Simulation summary

| crystal | symmetry | case | theory | remark | result |
|---|---|---|---|---|---|
| non-crystalline 36.1Nb2O5-63.9TiO2 (mol%) | - | - | r²SCAN+rVV10 | a learned potential made the glass | phonon entropy Sph (T = 300 K) 2.20 k_B per atom; vibrational zero-point energy 73.4 meV atom⁻¹ |
| monoclinic Zr2TiNi2Pd2As4 | Pm, no. 6 | - | r2SCAN meta-GGA | - | formation energy relative to the convex hull 50 meV atom⁻¹; energy of cohesion 4.92 eV atom⁻¹; total density of states (TDOS) at EF 0.21 per eV per atom; Sommerfeld parameter γ from the bare DOS at EF 5.5 mJ/(mol K²); D_calc 7.81 g/cm^3 |
| hexagonal GaV4N2S | P-6m2, no. 187 | - | r2SCAN meta-GGA | - | formation energy relative to the convex hull 135 meV atom⁻¹; energy of cohesion 5.23 eV atom⁻¹; total density of states (TDOS) at EF 0.67 per eV per atom; Sommerfeld parameter γ from the bare DOS at EF 12.64 mJ/(mol K²); D_calc 5.82 g/cm^3 |
| tetragonal CoNi5 intermetallic | P4/mmm, no. 123 | +0.5% (001) biaxial strain | PBEsol+DMFT | - | electronic specific heat coefficient 119.22 mJ/(mol K²) |
| monoclinic silver molybdenum selenide (AgMo6Se6) | C2/m, no. 12 | - | r²SCAN+rVV10 | - | formation energy relative to the convex hull 70 meV atom⁻¹; energy of cohesion 4.71 eV atom⁻¹; total density of states (TDOS) at EF 0.33 per eV per atom; Sommerfeld parameter γ from the bare DOS at EF 10.0 mJ/(mol K²); D_calc 6.88 g/cm^3 |
| CuHg2BS4 | I-4 | - | r2SCAN meta-GGA | - | CV at 50 K 61.6 J/(mol K); CV at 100 K 103.2 J/(mol K); CV at 200 K 152.8 J/(mol K); CV at 298 K 173.6 J/(mol K); CV at 600 K 192.0 J/(mol K); CV at 1000 K 196.8 J/(mol K) |
| Sb4As3 | R-3m | - | r²SCAN+rVV10, harmonic | - | phonon cutoff frequency from r2SCAN 212 cm^-1; vibrational entropy S_vib at 298 K (r2SCAN) 291.2 J/(mol K); largest imaginary phonon frequency (r2SCAN, given as negative, 0 if none) 0 cm^-1; RMS displacement of Sb along one axis at 0 K (r2SCAN) 0.0406 Å; Sb phonon band center from r2SCAN 108 cm^-1; average force constant of the Sb atoms from the r2SCAN meta-GGA 102 N/m |
| tetragonal Ir4PdGa5 intermetallic | P4/mmm, no. 123 | - | r2SCAN meta-GGA | - | formation energy relative to the convex hull 23 meV atom⁻¹; energy of cohesion 5.14 eV atom⁻¹; total density of states (TDOS) at EF 0.21 per eV per atom; Sommerfeld parameter γ from the bare DOS at EF 4.8 mJ/(mol K²); D_calc 14.49 g/cm^3; spin-orbit-corrected formation energy per atom -0.439 eV atom⁻¹ |